First-principles data

Compound  Symmetry  System  Method  Result
Ti6NiAl  No. 200  -0.5% biaxial strain parallel to (001)  r2SCAN meta-GGA  density of electronic states g(E) within roughly 0.2 eV on either side of the Fermi level 1.255 states/eV per atom; E_strain 0.525 meV per atom; direction-averaged in-plane stress σip (positive for tension) -1.067 GPa
CaCu2Si2  No. 139  -  r2SCAN meta-GGA  phonon energy at which the cumulative resistivity at 77 K reaches 50% of its total 14 meV
Tl3TaS2  No. 187  -  r2SCAN+rVV10  density 9.94 g/cm^3; E_hull (compound itself excluded from the hull) 29 meV per atom; cohesive energy (E_coh) 4.25 eV/atom; total density of states (TDOS) at EF 0.33 per eV per atom
MgAg3Zn4  Immm  (011) surface, ending in Zn over Ag  r2SCAN meta-GGA  work function Φ 3.96 eV
Ag5Fe2F12  No. 12  -  r2SCAN+U  largest spin magnetic moment in an atom-centered sphere 4.00 μ_B
La2Ir4Ga3Ge  No. 115  -  r2SCAN meta-GGA  La 5d PDOS at EF (states/eV/La atom) 0.62; La 4f PDOS at EF (states/eV/La atom) 0.097; Ir 5d PDOS at EF (states/eV/Ir atom) 0.43; Ga 4s PDOS at EF (states/eV/Ga atom) 0.055; Ga 4p PDOS at EF (states/eV/Ga atom) 0.32; Ge 4s PDOS at EF (states/eV/Ge atom) 0.040
Ba3Ag2Sn7  No. 65  -  r2SCAN meta-GGA  CIE 1976 lightness 80; CIELAB a* 0.00; CIE b* 4; CIELAB chroma 4
Rb2MnS2  No. 72  neutral missing Rb atom (V_Rb), Rb-rich limit  r2SCAN+rVV10  E_form 2.78 eV
BaAl4S7  No. 31  negative charge carriers (e⁻)  r2SCAN + SOC  peak thermoelectric power factor per relaxation time at 300 K for a thermopower magnitude of 100 μV/K or more 4.6 ×10¹⁰ W/(m K² s); peak thermoelectric power factor per relaxation time at 600 K for a thermopower magnitude of 100 μV/K or more 23 ×10¹⁰ W/(m K² s)
Na3Cu(NO3)(P2O7)·3H2O  No. 11  -  r2SCAN+U  computed Eg^dir 2.80 eV
Cs2LiPa2Se6  No. 12  -  HSE06 hybrid DFT  largest magnitude of the magnetisation integrated over one Pa-centred atomic sphere 0.49 μ_B
Y3Pt  No. 63  -  r2SCAN meta-GGA  N(EF) with SOC 0.99 per eV per atom; E_coh with spin-orbit coupling 5.06 eV/atom